| Compound | Symmetry | System | Theory | Remark | Result |
|---|---|---|---|---|---|
| CaLaPTe | R3m, No. 160 | - | r²SCAN | - | powder SHG coefficient 11.1 pm/V; maximum SHG coefficient d for parallel pump and harmonic polarizations 23.1 pm/V; Miller coefficient 0.028 pm/V |
| Y2Zr3Ge4 | Pnma, No. 62 | - | r2SCAN+rVV10 | - | net magnetization 0.16 μB/atom |
| Zr3Co4Ge2Si2 | Immm, No. 71 | neutral cobalt on the germanium site (Co_Ge), 33-site supercell, all Δμ = 0 relative to the elemental phases | GGA-PBEsol | - | ΔEf 1.86 eV |
| Mg5InSn6 | Immm, No. 71 | - | r²SCAN | - | free-carrier plasma energy without interband screening 7.65 eV; smallest principal value of unscreened ħω_p 5.91 eV; energy of the lowest plasmon mode 12.66 eV; Q_LSP (−ε′/ε″) at 633 nm 1.2; solar absorptance of an opaque sample 17 %; visible light transmittance of a 10 nm film 17 % |
| Ca3GaO | Pm-3m, No. 221 | (001)-plane biaxial strain: +1.6% | HSE | doubtful: the k-mesh, or the interpolation on it, may be too coarse | volume per atom 22.6 Å3/atom |
| GaAlB6N8 | Pmm2, No. 25 | under 1 GPa | rev-vdW-DF2 | - | volume per atom 9.8 Å3/atom |
| Sc4N2Se3 | C2/m, No. 12 | temp. 300 K | r²SCAN | - | phonon frequency below which 50% of the heat is carried 81 cm⁻¹; phonon frequency below which 90% of the heat is carried 238 cm⁻¹ |
| Magnéli phase tetravanadium heptoxide | - | (112) surface | r²SCAN | - | surface energy γ 0.99 J/m2 |